Calculations on Co4SnSe8 [No. 216] with r²SCAN yield a net moment of 0.00 μB/atom.